Computed values

Q: What does r2SCAN+rVV10 give for the lanthanum silver aluminum telluride La2AgAlTe5 (No. 36)?
A: The conduction-band density-of-states effective mass is 2.0 mₑ, the N_C (300 K) is 6.8e+19 cm⁻³, the CB1–CB2 separation is 0.00 eV, the hole effective mass is 0.96 mₑ, the effective hole mass for density of states calculations is 1.5 mₑ and the valence band effective density of states N_v at 300 K is 4.6e+19 cm⁻³.

Q: What does r2SCAN+rVV10 give for the (010) surface of Ba(OH)2·H2O (Pmc21) (ending in OH over 2 H)?
A: The surface energy σ is 0.36 J/m².